Computed values

junction between Ge₀.₈₇₅Sn₀.₁₂₅ and Ge, (001) orientation, at the in-plane lattice constant of Ge; HSE06 + SOC; calculated energy gap of the second layer 0.716 eV
cubic Cu₃VSe₄ (110) covered by cubic La₂Zr₂O₇ (110); r2SCAN+rVV10 with HSE06 band edges; VBO (film relative to the substrate) -2.29 eV; CBO (film relative to the substrate) 1.56 eV
SrY₂Si₃O₁₀ in P1̄, #2, oxygen self-interstitial, at the chemical potential limit most favorable to the defect; r2SCAN with HSE06 band edges (remark: further charges may be stable); midgap formation energy 1.73 eV
a-B₂₆.₄Al₈.₃Mg₆.₆O₅₈.₇; r2SCAN (remark: a learned potential made the glass); ε_s 4.990
GaN (101̄0)–Ru (0001) interface; r2SCAN+rVV10 (remark: this method failed its lab check); work of separation 2.55 J m-2; adhesion work (no more than twice the surface energy of the metal) 2.55 J m-2; equilibrium contact angle 102 deg
ZnIrTeO6 in P-31c; r2SCAN; mean Zn Bader volume 9.3 Å^3; mean Ir Bader volume 12.1 Å^3; mean Te Bader volume 9.1 Å^3; mean O Bader volume 11.9 Å^3
cubic Co₂MnSi (110) deposited on cubic ZnSe (110); r2SCAN+rVV10 (remark: this method failed a lab check: work of separation); work of separation 1.64 J m-2
Li4SrSb2 in R-3m, +3% shear strain between [1-100] and [0001]; PET-OMat-S (machine-learned potential); minimum optical phonon frequency ω_min at the Γ point (imaginary modes negative) 62.64 1/cm
Ce3Si6N11 in P4bm; r2SCAN; shortest Si–N distance 1.69 Å; shortest Ce–N distance 2.48 Å
ScTi2Sn in Cmcm; r2SCAN; formation energy per atom -0.44 eV/atom
CsAgS₃(010) slab in C2/c, #15, 12.9 Å thick film; r2SCAN+D3(BJ); surface energy per unit area 0.32 J m-2
rhombohedral InSe (0001) covered by rhombohedral RbLaO₂ (101̄1); r2SCAN+rVV10 with HSE06 band edges; VBO (film relative to the substrate) 0.371 eV; CBO (film relative to the substrate) 3.99 eV
C₆H₅Cl₃KNO₅Ru in P1̄, #2; r2SCAN+rVV10 shifted to the HSE06 gap; long-wavelength refractive index 1.88; ion-clamped dielectric constant 3.54; n at 589 nm 1.97; long-wavelength Δn 0.399; birefringence Δn at 589 nm 0.488; constringence 13
Ca₃LaSi₈ in P4̄m2, #115; r2SCAN; shear modulus G 45.2 GPa; E-modulus 112 GPa; Poisson's ratio ν 0.24; density 3.20 g/cm3; bulk modulus (K) 68.1 GPa; elastic anisotropy index Aᵁ 0.35
AlBN₂ in P3m1, #156; LAK; cell volume per atom 8.3 A^3/atom
Be₄SO₃ in Amm2, #38, (001) plane strained biaxially by -1%; r2SCAN (remark: without LO-TO splitting); highest-frequency Γ mode without LO–TO splitting 922 1/cm
FeRhAu in Cmcm, #63; r2SCAN; shortest Fe–Rh distance 2.54 Å; shortest Fe–Au distance 2.69 Å
PtNi in R3̄m, #166, (112̄0) plane strained biaxially by +1%; PBEsol; minimum optical phonon frequency ω_min at the Γ point (imaginary modes negative) 128.0 1/cm
MgPb₃S₄ in C2/m, #12, (001) plane strained biaxially by +1%; LDA; reciprocal of the direction-averaged inverse hole effective mass 0.231 m₀
Au₃SnBi in P2₁/c, #14; r2SCAN; plasma frequency 3.78 eV; rms band velocity at the Fermi level 5.87 ×10⁵ m/s; ρλ 21.7 ×10⁻¹⁶ Ω m²; lowest free-carrier plasma energy 3.52 eV; Drude plasma energy (maximum over directions) 4.02 eV; ρ_0λ along the best axis 19.3 ×10⁻¹⁶ Ω m²
Ag3Au12In in P-6m2; r2SCAN; L* value 89; CIELAB red-green coordinate a* 4; CIELAB b* (+ yellow, − blue) 18; CIELAB chroma C* 19
CsIrCl₆ in R3̄m, #166; r2SCAN+rVV10; calculated band-gap energy (incl. SOC) 0.00 eV
Sr₂Cu₃AgGe₄ in P4̄m2, #115; r2SCAN; 4d-projected local density of states at the Fermi level per eV per strontium atom 0.34; 3d-projected local density of states at the Fermi level per eV per copper atom 0.14; 4d-projected local density of states at the Fermi level per eV per silver atom 0.11; 4s-projected local density of states at the Fermi level per eV per germanium atom 0.056; 4p-projected local density of states at the Fermi level per eV per germanium atom 0.53
ZrTi2Pt4Sb4 in I-42m; HSE06 + SOC; intrinsic carrier concentration n_i at T = 900 K 6.3e+16 cm^-3